formula  space group  functional  net magnetic moment [μB/formula unit]
AgZnMoO4(OH)  Pnma  r2SCAN+rVV10  0.00
BaIn2  Imma  PBEsol  0.00
Co3Ni4B3  P6_3mc  PBEsol  3.12
CaIrO3-type magnesium metasilicate  -  r²SCAN  0.00